Computed values

Q: What does MACE-MPA-0 (machine-learned potential) give for Ta3Rh in Fm-3m?
A: The cell volume V is 271.5 Å³ and the number of formula units Z is 4.

Task: estimate the DFT (LDA) result for SrLiAs in P63/mmc.
Answer: cell volume (Z = 2) 133.9 Å³

Task: estimate the BEEF-vdW result for Ga2AlNSb2 in P3m1.
Answer: conventional cell volume 289.9 Å³, number of atoms in the cell 12 and volume per atom 24.16 Å³

Q: What does Stillinger-Weber (force field) give for cubic CdS in F-43m?
A: The conventional cell volume (Z = 4) is 198.7 Å³.

Task: estimate the MS2 result for B1 ZrC.
Answer: conventional cell volume (8 atoms) 103.6 Å³ and volume per atom 12.95 Å³

Q: What does DFT-PBE give for gamma′-Fe4N?
A: The cell volume V (5 atoms) is 54.45 Å³.

Task: estimate the MACE-MPA-0 (machine-learned potential) result for TiZn2Al5 in C2/m (remark: doubtful).
Answer: unit cell volume 245.1 Å³ and number of atoms in the cell 16

Task: estimate the DFT-PBEsol result for Ge2FeTaO6 in P4/mmm.
Answer: unit-cell volume (10 atoms) 115.9 Å³ and volume per atom 11.59 Å³